Simulation summary

## YAlGeO5 (Pbam, #55)
an independent-particle absorption spectrum (r²SCAN, shifted to HSE06's gap) results
computed height of the onset of absorption above the band gap: 0.12 eV
birefringence at 589 nm: 0.023

## FeRhAl2 (P4/mmm, #123)
SCAN+rVV10 results
remark: doubtful
energy of formation: -0.84 eV per atom

## LaTiTaO6 (Pna2_1, #33)
r²SCAN results
electron Frohlich coupling: 3.82
electron polaron binding: 305 meV
electron polaron mass: 6.8 m_e

## Ga2AsP(112) [zincblende (110)] with a HfSi2(021) overlayer
r²SCAN+rVV10 results
remark: this method failed a lab check: work of separation
work of separation: 1.21 J/m²

## SrSn2O3 (Pcca, #54), Bi substitutional on Sn (BiSn)
the study of a defect in HSE06 (with r²SCAN+rVV10's lattice and size correction) results
defect's donor level by HSE06, below the conduction-band bottom: 1.01 eV
defect's acceptor level by HSE06, above the valence-band top: 1.76 eV
defect's deepest level by HSE06, from the nearer band edge: 1.01 eV

## In2SnO5 (Cmcm, #63), F substitutional on O (FO), Wyckoff position 8f (0, 0.05, 0.12), at the chemical potential limit most favorable to the defect
r²SCAN with HSE06 band edges results
formation energy with Fermi level in mid gap: -1.35 eV

## ZrNb2Ir (F-43m, #216)
r²SCAN results
shear modulus: 74.6 GPa
Young's modulus: 199 GPa
Poisson ratio: 0.33
density: 11.1 g/cm³
hydrostatic bulk modulus: 198 GPa
universal anisotropy index: 0.29

## CuNb(PO4)2 (P2_1/m, #11)
r²SCAN results
mean electron mass: 7.50 electron masses

## Cd3(AsO4)2 (P2_1/c, #14), O vacancy (VO), atomic position 4e: 0.12, 0.56, 0.11
r²SCAN with HSE06 band edges results
remark: further charges may be stable
zero phonon line (electron capture at charge +1): 1.83 eV
relaxation energy (electron capture at charge +1): 1.19 eV
mean phonon energy (electron capture at charge +1): 41 meV
lower bound on the Huang Rhys factor (electron capture at charge +1): 28.7
classical barrier to nonradiative capture (electron capture at charge +1): 0.09 eV
emission peak if radiative (electron capture at charge +1): 0.64 eV

## YPO4(110) with a Pt(111) overlayer
r²SCAN+rVV10 results
remark: this method failed a lab check: work of separation
work of separation: 0.791 J/m²

## Ti8GaC4 (I4/m)
r²SCAN results
shear modulus: 71.7 GPa
Young's modulus: 186 GPa
Poisson ratio: 0.30
density: 4.80 g/cm³
hydrostatic bulk modulus: 152 GPa
universal anisotropy index: 4.2

## K2FeSnCl6 (P-1)
r²SCAN+U+rVV10 results
hole mass (at 10° from b): 1.0 m_e
hole mass (at 19° from a): 1.8 m_e
hole mass (at 2° from the normal to the ab plane): 13 m_e

## ordered PtS0.25SeTe0.75 (Pm, #6), two-dimensional structure, 1-layer
HSE06+D3(BJ) results
remark: doubtful
surface ionization energy: 5.03 eV

## BaZnSn3 (I4mm)
r²SCAN results
plasma frequency: 5.74 eV
rms Fermi velocity: 10.5 ×10⁵ m/s
resistivity times mean free path: 16.8 ×10⁻¹⁶ Ω m²
lowest plasma frequency: 2.10 eV
highest plasma frequency: 6.88 eV
resistivity times mean free path along best axis: 12.0 ×10⁻¹⁶ Ω m²

## Rb2PrSbSe4 (P2_1/m, #11)
HSE06 results
remark: 4f levels left out
computed least direct gap: 1.83 eV

## ordered Cs0.5K0.5LiTe (P-3m1, #164)
GGA-PBEsol results
remark: without LO-TO splitting
top optical phonon: 270 cm⁻¹